Task: estimate the r2SCAN result for La2ZnSn2 in C2/m (remark: metallic, and in good metals electrons carry most of the heat).
Answer: bulk modulus divided by modulus of rigidity 1.52, longitudinal wave speed cL 3.90 km s⁻¹, transverse speed of sound 2.31 km s⁻¹, average sound velocity 2.56 km s⁻¹, Debye temperature TD 249 K and minimum lattice thermal conductivity 0.51 W/(m K)

Task: estimate the r2SCAN result for calcium ruthenium iridium phosphide (CaRuIrP2) in P3221 (remark: metallic, and in good metals electrons carry most of the heat).
Answer: bulk modulus divided by modulus of rigidity 2.48, longitudinal wave speed cL 5.55 km s⁻¹, transverse speed of sound 2.84 km s⁻¹, average sound velocity 3.18 km s⁻¹, Debye temperature TD 364 K and minimum lattice thermal conductivity 0.92 W/(m K)

Q: What does r2SCAN+U give for BiFe(SeO3)3 in P212121?
A: The bulk modulus divided by modulus of rigidity is 1.90, the longitudinal wave speed cL is 3.90 km s⁻¹, the transverse speed of sound is 2.17 km s⁻¹, the average sound velocity is 2.41 km s⁻¹, the Debye temperature TD is 290 K and the minimum lattice thermal conductivity is 0.74 W/(m K).

Task: estimate the r2SCAN result for iron arsenide (Fe3As) in Pm-3m (remark: metallic, and in good metals electrons carry most of the heat).
Answer: bulk modulus divided by modulus of rigidity 2.38, longitudinal wave speed cL 5.50 km s⁻¹, transverse speed of sound 2.85 km s⁻¹, average sound velocity 3.19 km s⁻¹, Debye temperature TD 407 K and minimum lattice thermal conductivity 1.1 W/(m K)

Task: estimate the r2SCAN+U result for Mn3OF5 in C2/m.
Answer: bulk modulus divided by modulus of rigidity 3.05, longitudinal wave speed cL 6.18 km s⁻¹, transverse speed of sound 2.95 km s⁻¹, average sound velocity 3.32 km s⁻¹, Debye temperature TD 429 K and minimum lattice thermal conductivity 1.3 W/(m K)

Q: What does r2SCAN give for Zr6NiZn2 intermetallic in P-62m (remark: metallic, and in good metals electrons carry most of the heat)?
A: The bulk modulus divided by modulus of rigidity is 2.35, the longitudinal wave speed cL is 4.87 km s⁻¹, the transverse speed of sound is 2.54 km s⁻¹, the average sound velocity is 2.84 km s⁻¹, the Debye temperature TD is 313 K and the minimum lattice thermal conductivity is 0.76 W/(m K).

Q: What does r2SCAN+rVV10 give for C16H20MnN6O8 in P-1?
A: The bulk modulus divided by modulus of rigidity is 2.04, the longitudinal wave speed cL is 4.73 km s⁻¹, the transverse speed of sound is 2.58 km s⁻¹, the average sound velocity is 2.88 km s⁻¹, the Debye temperature TD is 419 K and the minimum lattice thermal conductivity is 1.3 W/(m K).

Task: estimate the r2SCAN result for SrAu6Ga intermetallic in R-3m (remark: metallic, and in good metals electrons carry most of the heat).
Answer: bulk modulus divided by modulus of rigidity 6.55, longitudinal wave speed cL 2.95 km s⁻¹, transverse speed of sound 1.05 km s⁻¹, average sound velocity 1.19 km s⁻¹, Debye temperature TD 127 K and minimum lattice thermal conductivity 0.36 W/(m K)

Q: What does r2SCAN+rVV10 give for technetium bromide (TcBr2) in C2/m?
A: The bulk modulus divided by modulus of rigidity is 2.29, the longitudinal wave speed cL is 2.53 km s⁻¹, the transverse speed of sound is 1.33 km s⁻¹, the average sound velocity is 1.48 km s⁻¹, the Debye temperature TD is 147 K and the minimum lattice thermal conductivity is 0.32 W/(m K).

Task: estimate the r2SCAN+rVV10 result for barium palladium phosphide (Ba3Pd2P2) in Immm (remark: metallic, and in good metals electrons carry most of the heat).
Answer: bulk modulus divided by modulus of rigidity 2.42, longitudinal wave speed cL 3.55 km s⁻¹, transverse speed of sound 1.83 km s⁻¹, average sound velocity 2.05 km s⁻¹, Debye temperature TD 203 K and minimum lattice thermal conductivity 0.44 W/(m K)

Q: What does r2SCAN+U give for zinc iron tin oxide (ZnFeSnO4) in P4122?
A: The bulk modulus divided by modulus of rigidity is 3.30, the longitudinal wave speed cL is 6.05 km s⁻¹, the transverse speed of sound is 2.81 km s⁻¹, the average sound velocity is 3.17 km s⁻¹, the Debye temperature TD is 413 K and the minimum lattice thermal conductivity is 1.2 W/(m K).

Q: What does r2SCAN+rVV10 give for C4H6Ag2Mo4N6O13 in P-1?
A: The bulk modulus divided by modulus of rigidity is 2.43, the longitudinal wave speed cL is 3.87 km s⁻¹, the transverse speed of sound is 1.99 km s⁻¹, the average sound velocity is 2.23 km s⁻¹, the Debye temperature TD is 296 K and the minimum lattice thermal conductivity is 0.86 W/(m K).